Computed values

formula & space group & case & functional & relaxation volume of one He interstitial [Å³] & change in total magnetization of the cell upon insertion of one He atom [μB] \\
\hline
Co & Fm-3m & interstitial He & r²SCAN & 7.6 & 0.20 \\